{"compound": "AlB₁₂H₁₂", "space_group": "P-1", "method": "r2SCAN+rVV10", "electric field gradient V_zz at Al [×10²¹ V/m²]": 2.12, "asymmetry parameter of the electric field gradient at Al": 0.88, "Al quadrupolar coupling constant C_Q (absolute value) [MHz]": 7.52, "highest ν_NQR(Al) [MHz]": 2.03}
{"compound": "HgAgCsTe₂", "space_group": "C2/m", "method": "r2SCAN+rVV10", "electric field gradient V_zz at Cs [×10²¹ V/m²]": 4.52, "asymmetry parameter of the electric field gradient at Cs": 0.83, "Cs quadrupolar coupling constant C_Q (absolute value) [MHz]": 0.375, "highest ν_NQR(Cs) [MHz]": 0.074, "electric field gradient V_zz at Ag [×10²¹ V/m²]": 10.9, "asymmetry parameter of the electric field gradient at Ag": 0.06}